Computed values

formula & space group & theory & remark & result \\
\hline
Al$_2$Ga$_2$AsSb$_3$ & Pmm2, No. 25 & GGA-PBEsol & - & unit cell volume (8 atoms) 217.9 Å³; volume per atom 27.24 Å³ \\
GaIn$_2$AlN$_4$ & Cmmm, No. 65 & HSE06 hybrid DFT & - & unit cell volume 176.7 Å³; number of formula units Z 2; volume per atom 11.05 Å³ \\
Zn$_2$Al & I4/mmm, No. 139 & r2SCAN meta-GGA & - & unit cell volume 93.98 Å³; number of atoms in the cell 6; volume per atom 15.66 Å³ \\
AlBiTe & Pnma, No. 62 & PET-OMat-S (machine-learned potential) & doubtful: it relaxed to a cell whose proportions differ from the given one's by over 8% & cell volume V 405.4 Å³; number of formula units Z 4 \\
Cs$_6$MnTe$_4$ & P6$_3$mc, No. 186 & r2SCAN+rVV10 & - & cell volume V (Z = 2) 1066 Å³; volume per atom 48.46 Å³ \\
nickel(II) hexafluorosilicate & R-3 & r2SCAN+U+rVV10 & - & cell volume (hexagonal axes, 24 atoms) 250.3 Å³ \\
Ta$_2$AsP & Imm2, No. 44 & RPBE & - & conventional cell volume 136.8 Å³; number of formula units Z 2 \\
hcp Fe & P6$_3$/mmc, No. 194 & HSE06 hybrid DFT & - & cell volume V 19.18 Å³; number of atoms in the cell 2 \\
HfNiCuIn & F$\bar{4}$3m, No. 216 & GGA-PBEsol & - & unit cell volume 244.3 Å³; number of formula units Z 4 \\
hexagonal close-packed Ti & - & MEAM (force field) & - & conventional cell volume (2 atoms) 34.70 Å³; volume per atom 17.35 Å³ \\
BaCo$_2$Ge$_2$ & I4/mmm, No. 139 & GGA-PBEsol & - & cell volume 188.1 Å³; number of atoms in the cell 10 \\
AlB3N4 & P-43m & rev-vdW-DF2 & - & conventional cell volume (8 atoms) 56.44 Å³ \\
ScInN$_2$ & P2/m, No. 10 & GGA-PBEsol & - & volume of the unit cell 190.3 Å³; number of formula units Z 4; volume per atom 11.89 Å³ \\
V$_3$IrNi$_3$Si$_5$ & R3m, No. 160 & GGA-PBEsol & - & unit cell volume (hexagonal axes) 497.1 Å³; number of formula units Z 3; volume per atom 13.81 Å³ \\
NaO$_3$ & Imm2, No. 44 & r2SCAN+rVV10 & - & unit cell volume (8 atoms) 101.4 Å³; volume per atom 12.68 Å³ \\
LaPaO$_4$ & I4$_1$/amd, No. 141 & HSE06 hybrid DFT & - & cell volume V (24 atoms) 331.9 Å³ \\